Computed values

When SrIr2GaGe (P4/nmm) is calculated with r²SCAN, the CIELAB lightness L* is 78, the CIELAB a* is 3, the b* coordinate in CIELAB colour space is 2 and the CIELAB chroma C* is 3.